{"formula": "Ba2MgPtO6", "sg": "Fm-3m", "xc": "DFT-r2SCAN", "magnetization [T]": 0.18, "Fermi-level spin polarization [%]": -100}
{"formula": "trigonal Ce2CsCl6", "sg": "P-31m", "xc": "r2SCAN+U", "magnetization [T]": 0.096}